Computed values

Au2AgSn (space group P4/mmm, no. 123), Cd atom occupying an Ag lattice site, substitution level 1/8 by DFT (PBEsol) → density of states within about 0.4 eV of the Fermi level 0.285 states/eV per atom
Na3Tl2Br5 (space group C2/m), (100) surface, 18.9 Å film by HSE06 hybrid DFT → surface ionization energy 6.77 eV